First-principles data

According to r²SCAN, monoclinic ordered Ga$_{0.5}$Al$_{0.5}$F$_3$ (C2/m) has a B$_0$ of 49 GPa.

At the Stillinger-Weber (force field) level, rhombohedral ordered Hg$_{0.8}$Zn$_{0.2}$S$_{0.4}$Te$_{0.6}$ (R3m) shows a B$_0$ of 51 GPa.

At the r²SCAN level, monoclinic Sc$_4$AsPSe$_2$ (P2/m) shows a B$_0$ of 90 GPa.

At the r²SCAN+rVV10 level, BiAs3 (R-3m) shows a B$_0$ of 41 GPa.

According to r²SCAN+U, triclinic Cu$_4$FeTiO$_6$ (P1) has a B$_0$ of 145 GPa.

At the r²SCAN level, tetragonal Cu$_{17}$AlP$_9$ (I-4m2) shows a B$_0$ of 127 GPa.

At the r²SCAN level, monoclinic PtTe$_5$ (P2/m) shows a B$_0$ of 35 GPa.

According to PBEsol, orthorhombic La$_2$CuAuZn$_4$SnGe (Amm2) has a B$_0$ of 88 GPa.

According to r²SCAN, orthorhombic MnCoB (Pnma) has a B$_0$ of 201 GPa.

At the r²SCAN+rVV10 level, trigonal GeSiSe$_3$ (P-31m) shows a B$_0$ of 35 GPa.

According to PET-MAD-S 1.6+D3(BJ) (machine-learned potential), monoclinic Cu$_2$ZnSiTe$_3$S (Pc) has a B$_0$ of 62 GPa.

According to r²SCAN, hexagonal Ti$_4$AlC$_3$ (P6$_3$/mmc) has a B$_0$ of 183 GPa.